Calculated properties

compound & space group & case & expt. & functional & remark & result \\
\hline
ZnInGaO4 & R3m & electrons & - & HSE06 with spin–orbit coupling & - & 900 K Seebeck coefficient when doped to 1e+18 carriers per cubic centimeter -459 μV K⁻¹; 900 K Seebeck coefficient when doped to 1e+19 carriers per cubic centimeter -265 μV K⁻¹; 900 K Seebeck coefficient when doped to 1e+20 carriers per cubic centimeter -102 μV K⁻¹ \\
KAc2US6 & R3 & - & - & r2SCAN+rVV10 & - & ab-plane effective electron mass 14 m0; c-axis electron effective mass 10 m0 \\
Imma BaAg2(011) on I-42m Zr3GeO8(101) & - & - & - & r2SCAN+rVV10 with HSE06 band edges & this method failed a lab check: a barrier's change between two metals on one substrate & Schottky barrier height for electrons 1.27 eV; Schottky barrier height for holes 4.45 eV \\
Zn2MoO4(SeO3) & P21 & at 300 K & - & r2SCAN & - & cubic anharmonicity of the forces at classical thermal amplitudes as a percentage of the harmonic term 15; Γ$_{4ph}$ as a percentage of Γ$_{total}$ for heat-carrying phonons 23; percentage of κ$_{lat}$ carried by phonon coherences 32 \\
triclinic Li$_2$SeO$_3$ & P$\bar{1}$, triclinic & - & - & r2SCAN+rVV10 & - & valence band DOS mass 3.4 m0; effective valence band density of states (300 K) 1.6e+20 per cm³; VB1–VB2 splitting 0.73 eV \\
monoclinic RbS$_2$AtO$_8$ & C2/m, monoclinic & - & - & HSE06 & - & calculated band-gap energy 3.99 eV \\
Mg3RhAl3Si2 & P-62m & - & - & r2SCAN & - & CIE 1976 lightness 78; CIE a* 2; colour coordinate b* 3; chroma in the CIE L*a*b* colour space 4 \\
orthorhombic Na$_2$CaZnAs$_2$ & Pmc2$_1$, orthorhombic & - & - & r2SCAN shifted to the HSE06 gap & - & calculated absorption onset relative to the band gap 0.12 eV; threshold energy for direct absorption of 10 per micrometer 2.41 eV; α$_{direct}$ at λ = 589 nm 6.4 per μm; ideal solar cell efficiency for a 0.5 μm thick absorber with direct absorption only 26.9 % \\
monoclinic calcium pyroselenite (CaSe$_2$O$_5$) & C2/c, monoclinic & - & - & r2SCAN & - & calculated band-gap energy 3.94 eV \\
monoclinic MnNiV$_2$O$_7$ & C2, monoclinic & uniaxial strain ∥ [001]: -4.5% & - & r2SCAN+rVV10 & not the ground state & calculated band-gap energy 1.06 eV \\
HP-bismuth trioxide & - & (0001) in-plane biaxial strain of -1.6% & unstrained Bi2O3 (P21/c): band gap 2.9 eV & HSE06 & - & calculated band-gap energy 2.70 eV \\
rhombohedral NaMn(CN)$_3$ & R$\bar{3}$, rhombohedral & - & - & r2SCAN & - & bulk-to-shear modulus ratio 2.34; longitudinal wave speed c$_L$ 4.95 km/s; transverse speed of sound 2.58 km/s; average speed of sound 2.89 km/s; Debye temp. 353 K; minimum lattice contribution to the thermal conductivity 0.95 W/m·K \\
hexagonal Mg$_{14}$YSn & P$\bar{6}$m2, hexagonal & - & - & AM05 & - & density of electronic states g(E) within roughly 0.4 eV on either side of the Fermi level 0.523 states/eV per atom \\
monoclinic gallia & - & defect pair of a Ga self-interstitial and N incorporated on the O sublattice & - & PBE0 & - & pair binding energy for (N$_{O}$-Ga$_{i}$)[2+] formed from N$_{O}$[1-] + Ga$_{i}$[3+] (> 0 is attractive) 2.21 eV; pair binding energy for (N$_{O}$-Ga$_{i}$)[0] formed from N$_{O}$[1-] + Ga$_{i}$[1+] (> 0 is attractive) 1.06 eV \\
hexagonal TiNbAl & P6$_3$/mmc, hexagonal & - & - & r2SCAN & - & spectral width of the hyperbolic regime 0.00 eV; mean interband ε″ (800–2500 nm) 42 \\
LiFeF3 & Cmc21 & - & - & r2SCAN+U & - & modulus of rigidity 27 GPa; modulus of elasticity 72 GPa \\
ZrIn & Cmcm & (001) surface & - & PBEsol & - & WF 3.97 eV \\
tetragonal Sc$_2$Re$_3$Si$_4$ & P4$_1$2$_1$2, tetragonal & - & - & r2SCAN & - & partial DOS of Sc 3d states at E$_F$ per eV and Sc atom 0.18; partial DOS of Re 5d states at E$_F$ per eV and Re atom 0.45; partial DOS of Si 3p states at E$_F$ per eV and Si atom 0.085 \\
tetragonal ordered Hf$_{0.2}$Zr$_{0.8}$Zn & P4/mmm, tetragonal & uniaxial strain ∥ [100]: -1.6% & - & HSEsol+SOC & - & density of electronic states g(E) within roughly 0.2 eV on either side of the Fermi level 0.189 states/eV per atom \\
trigonal MoGaGe & P3$_2$12, trigonal & - & - & r2SCAN & - & Ga quadrupolar coupling magnitude 28.2 MHz; highest Ga NQR frequency 14.3 MHz; main component V$_{zz}$ of the EFG tensor at Ge -6.90 ×10²¹ V/m²; η of the EFG at Ge 0.36; Ge quadrupolar coupling magnitude 32.7 MHz; highest Ge NQR frequency 5.40 MHz \\
cubic Mn$_4$Al$_{13}$Si$_4$ & F$\bar{4}$3m, cubic & - & - & r2SCAN & - & normalized volume derivative of the magnetic moment, (V/M)(dM/dV) 6.02; B 104 GPa \\
LaZn2GaGe & P4/nmm & - & - & r2SCAN & - & modulus of rigidity 46.8 GPa; modulus of elasticity 118 GPa; negative ratio of transverse to axial strain 0.26; volumetric mass density 7.02 g/cc; B 81.3 GPa; universal anisotropy index (5G_V/G$_R$ + K$_V$/K$_R$ − 6) 0.03 \\
SnSb2Se5 & P1 & - & - & HSE06 & - & calculated monolayer band gap 2.31 eV \\
perovskite GdVO$_3$ & - & - & - & r2SCAN+U & - & saturation magnetic polarisation J$_s$ 1.01 T \\